First-principles data

HSE06 predicts that the point defect Cu_i in melt-quenched amorphous O0.6667Zr0.3333 (mean over sites) (remark: this method failed its lab check; a learned potential made the glass) has a Hubbard correlation energy U_eff of the center with charge +2 of 1.45 eV, a Hubbard correlation energy U_eff of the center with charge +1 of 2.43 eV and a Hubbard correlation energy U_eff of the center with charge 0 of -0.48 eV.